Calculated properties

When tetragonal Ti<sub>6</sub>C<sub>2</sub>N (P4<sub>2</sub>/mnm) is calculated with r²SCAN, the magnetic moment is 0.00 μB/formula unit.

When orthorhombic Mo<sub>2</sub>InGaO<sub>8</sub> (Imm2) is calculated with LDA (remark: another spin order may be lower), the magnetic moment per formula unit is 1.43 μB.

We ran r²SCAN on trigonal MoAl<sub>5</sub>B<sub>3</sub>C (P3m1) and found that its magnetic moment is 0.00 μB per formula unit.

When monoclinic TbSb<sub>3</sub>Te<sub>6</sub> (P2<sub>1</sub>/m) is calculated with r²SCAN+rVV10 (remark: 4f moments left out), the net magnetic moment is 0.00 μB per formula unit.

We ran r²SCAN on Ni3Pt2 (Cmmm) and found that its net moment per formula unit is 3.40 μB.

We ran r²SCAN on tetragonal Ni<sub>3</sub>Sb (P-4m2) (remark: the magnetic order is undecided) and found that its total spin moment per formula unit is 0.00 μB.

When WRe2Al (Fm-3m) is calculated with r²SCAN, the net magnetic moment is 0.00 μB/formula unit.

We ran HSE06+D3 on orthorhombic Ba<sub>2</sub>InSbSe<sub>5</sub> (Cmc2<sub>1</sub>) and found that its magnetic moment is 0.00 μB/formula unit.

When orthorhombic Y<sub>3</sub>TiO<sub>6</sub> (Cmmm) is calculated with r²SCAN+U, the net magnetic moment is 0.00 μB/formula unit.

We ran r²SCAN on hexagonal PbTiN<sub>2</sub> (P-6m2) (remark: another spin order may be lower) and found that its total spin moment is 1.21 μB per formula unit.

We ran r²SCAN+U on monoclinic Cu<sub>2</sub>Cd<sub>3</sub>O<sub>5</sub> (P2<sub>1</sub>/c) and found that its net moment per formula unit is 0.00 μB.

When tetragonal SrCrS<sub>2</sub> (P4/nmm) is calculated with PBEsol (remark: another spin order may be lower), the net magnetic moment is 3.83 μB/formula unit.